PET-OMAD-S+D3(BJ) (machine-learned potential) gives TiSiC2 (P3m1, no. 156) a unit cell volume of 182.0 Å³ and a number of formula units Z of 4. hybrid DFT (HSE06) gives Ti2Ga (P63/mmc) a unit cell volume of 97.26 Å³, a number of formula units Z of 2 and a volume per atom of 16.21 Å³. DFT (LDA) gives Pt3Ni5Ge3Si5 (Cm) a unit cell volume of 425.5 Å³ and a number of atoms in the cell of 32. DFT (r2SCAN) gives GaSbNAs (Pmn21) a unit cell volume (Z = 2) of 157.7 Å³.